Calculated properties

| crystal | symmetry | theory | result |
|---|---|---|---|
| Pd2Pt3Cu | C2/c | DFT (r2SCAN) | ⟨ε$_{2}$^inter⟩ (800–2500 nm) 76 |
| ZnBe3O4 | I-42m | DFT (r2SCAN) | electron Fröhlich parameter α$_{e}$ 1.40; electron polaron binding energy E$_{p}$ 154 meV; electron-polaron mass m$_{pol}$ 0.59 m0; valence-band Fröhlich constant 2.79; hole polaron binding energy 313 meV; effective mass of the hole polaron 3.1 m0 |